DFT results

RPBE run on Magnéli phase tetratitanium heptoxide finished: conventional cell volume = 242.9 Å³, number of atoms in the cell = 22
r2SCAN meta-GGA run on W2Ni7Pd (C2/m) finished: conventional cell volume (Z = 4) = 473.6 Å³
r2SCAN meta-GGA run on PrMgCo4 (F-43m) finished: conventional cell volume = 362.9 Å³, number of atoms in the cell = 24, volume per atom = 15.12 Å³
DFT (PBEsol) run on wurtzite zinc selenide (P63mc) finished: conventional cell volume (4 atoms) = 89.30 Å³
r2SCAN meta-GGA run on GdRuRhGe2 (I-4m2) finished: conventional cell volume = 177.0 Å³, number of atoms in the cell = 10
MEAM (force field) run on TiAl2 (Cmmm) finished: conventional cell volume (12 atoms) = 197.8 Å³
r2SCAN+rVV10 run on Tl3GeTe3 (P-1) finished: conventional cell volume (28 atoms) = 945.0 Å³
DFT (PBEsol) run on WRu6 (Immm) finished: conventional cell volume = 194.0 Å³, number of formula units Z = 2